First-principles data

Crystal & Symmetry & System & Functional & Result \\
\hline
Fm-3m MgO(100) on F-43m ZnSe(100), fit 2 & - & - & r2SCAN+rVV10 & work of separation 0.698 J m⁻²; closest atomic contact across the interface 2.04 Å; interface dipole (ID) -1.65 eV \\
T-YTaO4 & I41/a & Mg on Y's site, in the growth that favours it most & r2SCAN with HSE06 band edges & ΔEf(q = +1) with the Fermi energy at the VBM 1.68 eV; ΔEf(q = -1) with the Fermi energy at the VBM 3.67 eV \\
In2AlGa2As5 & R3m & - & PBEsol & c44 29.45 GPa; Poisson's ratio (Voigt–Reuss–Hill average) 0.274; Vickers hardness (empirical model) 5.042 GPa; longitudinal wave velocity of the polycrystalline aggregate 4.564 km s⁻¹; polycrystalline shear wave velocity 2.547 km s⁻¹; elastic-constant Debye temperature TD 289.2 K \\
AlGaIn2Sb4 & R3m & - & PBEsol & lowest Γ-point phonon frequency excluding acoustic modes (imaginary reported as negative) 28.75 cm-1; average lattice thermal conductivity at 300 K 10.87 W/(m·K); in-plane (⊥ c) lattice thermal conductivity at 300 K 11.81 W/(m·K); lattice thermal conductivity in the c direction at 300 K 8.981 W/(m·K); average lattice thermal conductivity of the isotopically pure crystal at 300 K 10.96 W/(m·K) \\